DFT results

Calculations on ScMn2Si2 in I4/mmm with r²SCAN+rVV10 yield a volume of the conventional unit cell of 145.9 Å³, a number of atoms in the cell of 10 and a volume per atom of 14.59 Å³.
With DFT (r2SCAN), we obtain for CaCdVO3Te in P2_1/m a volume of the conventional unit cell (14 atoms) of 284.6 Å³ and a volume per atom of 20.33 Å³.
With r²SCAN+rVV10, we obtain for CaSnGeCl6 in P4_2nm a volume of the conventional unit cell of 510.1 Å³ and a number of atoms in the cell of 18.
Calculations on TiSiTe in I4/mmm with r²SCAN+rVV10 yield a volume of the conventional unit cell of 246.8 Å³ and a number of atoms in the cell of 12.
With DFT (r2SCAN), we obtain for Fe4CoSn in P4/mmm a volume of the conventional unit cell (6 atoms) of 79.11 Å³.
Calculations on SrTiPt2Al in I-4m2 with r²SCAN-L yield a volume of the conventional unit cell (10 atoms) of 204.3 Å³ and a volume per atom of 20.43 Å³.
Calculations on ScZr3N in Cmcm with PET-OMat-S (machine-learned potential) yield a volume of the conventional unit cell (20 atoms) of 386.2 Å³ and a volume per atom of 19.31 Å³.
With DFT (r2SCAN), we obtain for Mg2LiAg in Fm-3m a volume of the conventional unit cell (Z = 4) of 293.0 Å³ and a volume per atom of 18.32 Å³.
Calculations on Mn3FeSb4 in P-3m1 with DFT (r2SCAN) yield a volume of the conventional unit cell of 168.5 Å³, a number of atoms in the cell of 8 and a volume per atom of 21.06 Å³.
Calculations on NiP8 in Cm with r²SCAN+rVV10 yield a volume of the conventional unit cell of 314.3 Å³, a number of atoms in the cell of 18 and a volume per atom of 17.46 Å³.
With DFT (PBEsol), we obtain for TiWCu in P4/nmm a volume of the conventional unit cell of 85.88 Å³, a number of atoms in the cell of 6 and a volume per atom of 14.31 Å³.
Calculations on ThCr2Si2-type RbCo2Se2 with PET-OMat-S (machine-learned potential) (remark: doubtful: it relaxed to a cell whose proportions differ from the given one's by over 8%) yield a volume of the conventional unit cell of 212.5 Å³ and a number of atoms in the cell of 10.